| formula | space group | theory | mean Bader charge (Ag) [e] | mean Bader charge (Au) [e] | mean Bader charge (Zn) [e] |
|---|---|---|---|---|---|
| trigonal Zn4Au9Ag2 | P-3m1 | DFT-r2SCAN | 0.21 | -0.33 | 0.64 |